Computed values

hybrid DFT (HSE06) run on monoclinic AgVP₂O₇ (P2₁/c), (100) slab, O-terminated, with O and P beneath, from the bulk band edges finished: surface electron affinity (EA) = 4.0 eV
hybrid DFT (HSE06) run on La3Si6N11 (P4bm), (100) surface, ending in N over Si, from the bulk band edges finished: surface electron affinity (EA) = 1.0 eV
r2SCAN+rVV10 run on defect chalcopyrite CdGa2Se4 (I-4), (102) surface, ending in CdGa2Se3 over Se, from the bulk band edges finished: surface electron affinity (EA) = 4.4 eV
r2SCAN+U run on rhombohedral LaCrO₃ (R3̄c), (101̄1) slab, terminated by a half-occupied layer of LaO, with O beneath, from the bulk band edges finished: surface electron affinity (EA) = 1.2 eV
HSE06+D3 run on SbS2 (C2/m), sheet, 1 layer finished: surface electron affinity (EA) = 3.7 eV
hybrid DFT (HSE06) run on Cu4NiSi2S7 (P1), (-111) surface, ending in S over Cu and S, from the bulk band edges finished: surface electron affinity (EA) = 5.4 eV
hybrid DFT (HSE06) run on orthorhombic La₂Cu₂O₅ (Pbam), (010) slab, O-terminated, with La beneath, from the bulk band edges finished: surface electron affinity (EA) = 2.4 eV
DFT (r2SCAN) run on orthorhombic ZnScRhO₄ (Imma), (001) slab, terminated by a half-occupied layer of Rh₂O₄, with Zn beneath, from the bulk band edges finished: surface electron affinity (EA) = 4.8 eV
HISS run on NaFeF3 (Pnma), (100) surface, 8.5 Å film (remark: doubtful: this k-mesh is coarse for a metal) finished: surface electron affinity (EA) = 1.9 eV
vdW-DF3-opt2 run on CoSBr (C2/m), sheet, 1 layer finished: surface electron affinity (EA) = 5.0 eV
hybrid DFT (HSE06) run on monoclinic SnN₂Se₂ (C2/m), (001) slab, N-terminated, with N beneath, from the bulk band edges finished: surface electron affinity (EA) = 5.0 eV
hybrid DFT (HSE06) run on SrCaO2 (R-3m), (10-17) surface, ending in half a plane of Ca over O, from the bulk band edges finished: surface electron affinity (EA) = -0.7 eV